r2SCAN predicts that Li4NiRh3O8 (R-3m) (remark: the magnetic order is undecided) has a total magnetic moment of 0.00 μB per formula unit.

HSE06 gives Co2Pt3Ni4 (C2/m, No. 12) a magnetic moment of 8.91 μB per formula unit.

r2SCAN predicts that cubic Zr2C has a net moment per formula unit of 0.00 μB.

r2SCAN predicts that RbYBr4 (Cmc21, No. 36) has a total magnetic moment of 0.00 μB/formula unit.

LDA predicts that LiFe6Ge4 (R-3m, No. 166) (remark: other calculations of this phase find no net moment) has a total magnetic moment per formula unit of 8.96 μB.

r2SCAN+U predicts that FeCr2IrO8 (Cmmm, No. 65) has a total spin moment per formula unit of 1.74 μB.

r2SCAN+rVV10 predicts that Ba2Sr4PbBiON (Pmmm) has a net moment m per formula unit of 0.00 μB.

HSE06 predicts that La4Ti5TcO18 (P-3, No. 147) has a total magnetic moment of 0.00 μB per formula unit.

r2SCAN+rVV10 gives NaTeF5 (Pnma) a total spin moment of 0.00 μB/formula unit.

PBEsol predicts that TiNiGe half-Heusler has a net magnetic moment of 0.00 μB/formula unit.

r2SCAN gives Y16Ru15SbO48 (P-1, No. 2) (remark: the magnetic order is undecided) a net magnetic moment of 13.00 μB per formula unit.

r2SCAN predicts that CrIr (Cmmm, No. 65) has a magnetic moment of 0.00 μB per formula unit.

r2SCAN+rVV10 gives Bi12Ir15Sb5S16 (R3) a total spin moment of 0.00 μB per formula unit.

r2SCAN predicts that Ca4PBr5 (C2/m, No. 12) has a magnetic moment of 0.00 μB per formula unit.

PBE+U predicts that CuNiSi2O6 (C2/c, No. 15) (remark: another spin order may be lower) has a net moment per formula unit of 3.0 μB.

r2SCAN+rVV10 predicts that Zn3SnO5 (Pmma, No. 51) has a magnetic moment per formula unit of 0.00 μB.

r2SCAN gives Fe3Ir3Ga2 (P-4m2, No. 115) a magnetic moment of 9.75 μB/formula unit.

r2SCAN+rVV10 gives HBO2 (P32) a magnetic moment of 0.00 μB/formula unit.

LDA predicts that CoNiSi2 (Pmm2) has a magnetic moment of 0.26 μB per formula unit.

r2SCAN predicts that Ti3Mn (Fm-3m, No. 225) has a magnetic moment of 1.27 μB per formula unit.

r2SCAN+rVV10 gives Al2O2Se (Cmc21) a magnetic moment per formula unit of 0.00 μB.

r2SCAN predicts that Hf3NbC4 (Cmmm, No. 65) has a magnetic moment per formula unit of 0.00 μB.

r2SCAN+U+rVV10 gives Tutton salt (NH4)2Be2NiF8·6H2O a total magnetic moment of 2.00 μB per formula unit.

HSE06 predicts that AuScO2 (R-3m, No. 166) has a M_tot of 0.00 μB per formula unit.

r2SCAN+rVV10 predicts that HAsO3 (P1, No. 1) has a net moment per formula unit of 0.00 μB.

PBEsol+SOC predicts that MnCdNi2 (I4/mmm) has a magnetic moment per formula unit of 0.00 μB.

PBEsol predicts that SrCaHfRuO6 (F-43m) (remark: another spin order may be lower) has a magnetic moment of 2.0 μB per formula unit.

PBE predicts that FeNi (Pnma) has a total magnetic moment of 3.3 μB/formula unit.

PBEsol+SOC gives Mn2PbAl (P4/mmm, No. 123) (remark: doubtful: the cells may differ in a second way, such as a distortion that only some of them made, so their differences needn't come from the stated change; another spin order may be lower) a magnetic moment of 5.91 μB per formula unit.

GAM gives Ni4Si (P4/nmm, No. 129) (remark: another spin order may be lower) a magnetic moment per formula unit of 0.54 μB.

HSEsol predicts that ZnTe (F-43m) has a magnetic moment per formula unit of 0.00 μB.

r2SCAN+rVV10 predicts that NbVO5 (Pmn21) has a net moment m per formula unit of 0.00 μB.